{"formula": "Hg₃CdSe₄", "sg": "#31", "case": "mercury interstitial", "xc": "a hydrogen-like model (on r2SCAN's band mass)", "remark": "a hydrogen-like estimate", "donor transition level below the conduction band minimum [eV]": 0.00}
{"formula": "LaBi₂Cu₃O₃S₃", "sg": "#59", "case": "hydrogen interstitial", "xc": "r2SCAN, against HSE06's band edges", "donor transition level below the conduction band minimum [eV]": 0.85, "acceptor charge transition level referenced to the VBM [eV]": 1.29, "depth of the defect's deepest level from the nearer band edge [eV]": 0.85, "E_f(H_i⁺, EF = E_VBM) [eV]": 0.73}
{"formula": "CuHg₂AlSe₄", "sg": "#82", "case": "silver interstitial", "xc": "a hydrogen-like model (on r2SCAN's band mass)", "remark": "a hydrogen-like estimate", "donor transition level below the conduction band minimum [eV]": 0.00, "depth of the defect's deepest level from the nearer band edge [eV]": 0.00}
{"formula": "bixbyite In2O3", "sg": "Ia-3", "case": "interstitial Cu", "xc": "a hydrogen-like model (on r2SCAN's band mass)", "remark": "a hydrogen-like estimate", "donor transition level below the conduction band minimum [eV]": 0.03}